First-principles data

According to MACE-MPA-0+D3(BJ) (machine-learned potential), Ba2SrCaO4 [P2/m] has a volume of the unit cell of 145.8 Å³, a number of formula units Z of 1 and a volume per atom of 18.23 Å³.

At the r2SCAN level, Ta3NbNi2 [Fmm2] shows a volume of the unit cell of 371.8 Å³ and a number of formula units Z of 4.